DFT results

compound; space group; case; theory; remark; absolute Seebeck coefficient S(T = 300 K) at doping level N = 1e+18 cm⁻³ [uV/K]; absolute Seebeck coefficient S(T = 300 K) at doping level N = 1e+19 cm⁻³ [uV/K]; absolute Seebeck coefficient S(T = 300 K) at doping level N = 1e+20 cm⁻³ [uV/K]; absolute Seebeck coefficient S(T = 300 K) at doping level N = 1e+21 cm⁻³ [uV/K]
Td-tungsten(IV) telluride; -; conduction-band electrons; r2SCAN + SOC; The undoped crystal's own electrons and holes change the coefficient by 10 μV/K or more up to 10²⁰ per cm³ at 300 K, up to 10²⁰ at 600 K and up to 10²¹ at 900 K, and the second set's often at heavier doping and lower temperature too. Those values hang on the overlap, and on giving electrons and holes the same relaxation time. r2SCAN can close a real gap. HSE06 gives these bands no gap; -19; -22; -49; -26
RbLuS2; R-3m; free holes; HSE06 + SOC; -; 479; 287; 134; 45